Computed values

Formula; Space group; Theory; Frequency of the strongest IR mode [cm-1]; Intensity of the strongest infrared line [km/mol]; Total IR intensity [km/mol]; Highest longitudinal-optic (LO) polar mode frequency [cm-1]
brannerite-type copper metavanadate; #12; r2SCAN and HSE06; 523; 4381; 11541; 988
KDy2Cl7; #14; r2SCAN+rVV10 and r2SCAN; 229; 213; 1452; 281
Ca2TiWO6; P21/c; r2SCAN+U and HSE06; 252; 1714; 15320; 689
Mg2AuInS4; I-42m; r²SCAN; 348; 749; 2678; 389